## Sc2Pt3Cu2 [C2/m]
r²SCAN results
G: 26.9 GPa
modulus of elasticity: 75.7 GPa
negative ratio of transverse to axial strain: 0.41
density ρ: 12 g/cc
modulus of hydrostatic compression: 136 GPa
elastic anisotropy (universal index): 9.2

## Y16C28O [P1], spin-unpolarized
r²SCAN results
enthalpy of formation: -0.51 eV per atom

## Nb3O (niobium oxide) [R-3c]
r²SCAN results
density ρ: 8.22 g/cc
signed distance to the hull of all other phases (positive above): 142 meV atom⁻¹
E_coh: 6.50 eV per atom
density of states at the Fermi energy: 0.62 per eV per atom

## SrRhPtAl5 [Imm2]
r²SCAN results
real relative permittivity (n² − k²) at 633 nm: -8.0
imaginary part of the dielectric function at 633 nm: 12